Simulation summary

According to vdW-DF-C09, LaFe5 (P6/mmm) has a unit cell volume (6 atoms) of 85.76 Å³.

According to r2SCAN, Hf3Au2BeAl3 (P-62m) has a cell volume (Z = 1) of 154.8 Å³.

According to PBEsol, IrCd4 (Ccce) has a volume of the conventional unit cell of 464.3 Å³ and a number of formula units Z of 4.

At the PBEsol level, Ga3PAsSb (Cm) shows a unit cell volume of 568.3 Å³ and a number of atoms in the cell of 24.

At the PBEsol level, Ag3NbS4 (P-43m) shows a volume of the unit cell of 208.9 Å³ and a number of formula units Z of 1.

According to PW91, hexagonal ZnTe (P6_3mc) has a cell volume (Z = 2) of 117.0 Å³.

At the r2SCAN level, V2O5 (P21/c) shows a unit cell volume (14 atoms) of 194.7 Å³ and a volume per atom of 13.91 Å³.

At the rVV10 level, ICl (P21/c) shows a cell volume V of 536.3 Å³ and a number of formula units Z of 8.

According to PBEsol, MnFe3Co3 (R3m) has a unit-cell volume (hexagonal axes) of 217.4 Å³, a number of atoms in the cell of 21 and a volume per atom of 10.35 Å³.

According to MACE-MPA-0+D3(BJ) (machine-learned potential), Er2CCl2 (P-3m1) has a volume of the conventional unit cell (5 atoms) of 108.0 Å³.

At the r2SCAN level, Mg5ZnSe6 (P4/mmm) shows a unit cell volume (12 atoms) of 242.5 Å³ and a volume per atom of 20.21 Å³.

According to r2SCAN+SOC, W4Cu (I4/m) has a cell volume of 152.5 Å³ and a number of formula units Z of 2.